Simulation summary

HSE06 predicts that the (110) surface of Cu2Al2Se3S (space group C2) (ending in Cu over Se, from the bulk band edges) has a conduction band minimum below the vacuum level of 3.4 eV.

r2SCAN gives Mg₂AgIn₃ (space group Pmm2, orthorhombic) an average partial charge on magnesium by Bader partitioning of 1.46 e, an average partial charge on silver by Bader partitioning of -1.03 e and an average partial charge on indium by Bader partitioning of -0.63 e.

r2SCAN+rVV10 gives amorphous Zr58Bi19Ti16Hf7 oxide (remark: a learned potential made the glass; this method failed its lab check; its conductivities tend to be low) a thermal conductivity (Allen-Feldman, 100 K) of 0.404 W/m-K, a thermal conductivity (Allen-Feldman, 150 K) of 0.582 W/m-K, a thermal conductivity (Allen-Feldman, 200 K) of 0.712 W/m-K, a thermal conductivity (Allen-Feldman, 250 K) of 0.802 W/m-K, a thermal conductivity (Allen-Feldman, 400 K) of 0.945 W/m-K and a thermal conductivity (Allen-Feldman, 500 K) of 0.988 W/m-K.

HSE06 predicts that Rb₃Ce₂MgSe₆ (space group C2/m, monoclinic) has a calculated minimum direct energy gap of 0.26 eV.

Measurements on CdTe (F-43m) find a bulk modulus of 42 GPa (cubic ZnS type, mean cation polyhedral modulus, equals crystal's by symmetry). optB88-vdW predicts that CdTe has a bulk modulus of 38 GPa.

r2SCAN gives ThAsSe (space group P4/nmm) a width of the photon-energy interval showing hyperbolic behaviour of 1.10 eV, a chroma √(a*² + b*²) of 10, a perceptual lightness L* of 58.2, a CIELAB a* of 3, a b* value of -9 and a smallest eigenvalue of the plasma frequency tensor of 1.16 eV.

r2SCAN gives Cs2Sn(IO3)6 (space group R-3) a heat of formation of -0.7 eV atom⁻¹.

HSE03 gives TaRuP (space group F-43m, cubic) a calculated smallest direct gap of 2.080 eV.

r2SCAN gives Zn₂Ga (space group Pnma, orthorhombic) a reflectance trough wavelength of 700 nm and a dip reflectance of 67 %.

r2SCAN predicts that AuGaSiF₆ (space group P1, triclinic) has a heat of formation of -2.7 eV atom⁻¹.

r2SCAN predicts that Ca4Ni3Ga (space group Pmm2) has an ε′(633 nm) of -3.7 and an Im(ε) at 633 nm of 14.

r2SCAN+rVV10 predicts that Zr-Hf-Sr-O glass (cation ratio Zr:Hf:Sr = 58:23:19) (remark: a learned potential made the glass) has a mass per unit volume of 6.211 g/cc, an elastic modulus of 117.534 GPa, an average cation CN of 6.567, an average nearest-neighbor bond length of 2.229 Å and a formation energy E_f of -3.635 eV atom⁻¹.

r2SCAN+rVV10 with HSE06 band edges predicts that Pmc2₁ InGaN₂(010) [wurtzite (10-10)] on P3₁21 Se(10-10) has a valence band step from Se to InGaN₂ of -1.09 eV and a conduction band step from Se to InGaN₂ of -1.08 eV.

r2SCAN+rVV10 with HSE06 band edges predicts that monolayer GeS stacked on monolayer PtSe₂ (remark: this method failed a lab check: barrier for holes) has a valence band step from GeS to PtSe₂ of -0.264 eV.

HSE06 + spin-orbit coupling predicts that electrons in Na2GeTeO6 (space group P-31c) has a (S²σ/τ)_max at T = 300 K of 2.9 ×10¹⁰ W/(m K² s), a (S²σ/τ)_max at T = 600 K of 8.1 ×10¹⁰ W/(m K² s) and a (S²σ/τ)_max at T = 900 K of 14 ×10¹⁰ W/(m K² s).

rev-vdW-DF2 predicts that Nb₆ReAl (space group Pm-3, cubic) (remark: doubtful: it includes the strain energy of another functional's geometry) has a heat of formation of -0.2 eV atom⁻¹.